Simulation summary

SnCd3Te4 (I-42m) was studied in LDA, where its lowest zone-center optical phonon frequency (negative if imaginary) equals 22.03 cm^-1.
Within HSE06, Cu1 F6 Mn1 (R-3) is found to have an electronic dielectric constant of 2.96, an optical index n of 1.72, a birefringence of 0.036, a normal-incidence reflectance below the band gap of 0.070 and an electronic polarizability of 8.69 Å³ per formula unit.
half-Heusler TiPtSn (F-43m) was studied in r2SCAN, where its per-axis rms displacement of Ti atoms from equilibrium at 0 K equals 0.041 angstrom, its per-axis rms displacement of Pt atoms from equilibrium at 0 K equals 0.029 angstrom and its per-axis rms displacement of Sn atoms from equilibrium at 0 K equals 0.033 angstrom.
Within PBEsol, Bi3 Ga3 In1 P1 (Pmm2) is found to have a formation energy per atom of 0.0 eV/atom.
In2 Ni8 P1 (P4/mmm) was studied in HSE06, where its density of states within about 0.4 eV of the Fermi energy equals 0.365 states/eV per atom.
The Si_Ti defect in TiO2(B) (C2/m) (4i, frac. coords. 0.19 0 0.78, growth conditions minimizing the defect's E_form) was studied in r²SCAN with HSE06 band edges, where its ΔE_f(q = +3) with the Fermi energy at the VBM equals -1.92 eV.
Within the study of a defect (r²SCAN+rVV10, against HSE06's band edges), P on S's site in (CH4)(S8)2 (P-4) is found to have a defect formation energy for a midgap Fermi level, minimized over the allowed atomic chemical potentials of 1.55 eV.
As1 Fe1 O3 Sc1 Sr2 (P4/nmm) was studied in r2SCAN, where its E above hull equals 0.0 meV atom⁻¹, its atomization energy per atom equals 5.53 eV/atom and its theoretical density equals 5.06 g/cc.
Within r2SCAN, Ba7CaIr2O12 (R32) is found to have an rms thermal displacement of Ba atoms parallel to c at 298 K of 0.085 angstrom, a u_rms of Ba perpendicular to c at 298 K of 0.087 angstrom, an rms thermal displacement of Ca atoms parallel to c at 298 K of 0.075 angstrom, a u_rms of Ca perpendicular to c at 298 K of 0.084 angstrom, an rms thermal displacement of Ir atoms parallel to c at 298 K of 0.060 angstrom and a u_rms of Ir perpendicular to c at 298 K of 0.064 angstrom.
In1 Nd1 Ni2 (Pmma) was studied in r2SCAN, where its formation energy per atom equals -0.4 eV/atom.
substitutional P on the Ge/Si site at the Ti5Si3(0001)/Si0.5Ge0.5(111) interface (areal density 1.88 × 10¹⁴ cm⁻²) was studied in HSE06 (remark: another sort of site lies lower; an idealized interface; the same calculation in r2SCAN failed its lab check), where its n-type Schottky barrier height equals 0.58 eV and its valence-band Schottky barrier equals 0.34 eV.
C2 P2 Ti3 V1 (P-3m1) was studied in PBEsol+DMFT, where its long-time d-shell moment in the paramagnet (maximum over sites) equals 0.144 Bohr magnetons, its maximum equal-time d-shell moment equals 1.786 Bohr magnetons and its quasiparticle mass enhancement factor m*/m_b equals 1.130.
Within PET-OMat-S (machine-learned potential), Ga2 Hf1 Mg2 Rh2 Zr1 (P-4m2) (remark: without LO-TO splitting) is found to have a maximum zone-center phonon frequency (no LO-TO splitting) of 274 cm^-1.
Within r2SCAN, Cs2 F12 Rb1 Rh3 (R-3m) is found to have a calculated lowest direct bandgap of 1.42 eV.
B6 La1 Ru2 (Immm) was studied in r2SCAN, where its C44 equals 130 GPa, its C55 equals 144 GPa and its C66 equals 176 GPa.
La3RuPd2 (P4/mmm) was studied in r2SCAN, where its imaginary part of the interband dielectric function at 3 eV equals 13 and its imaginary part of the interband dielectric function at 5 eV equals 9.4.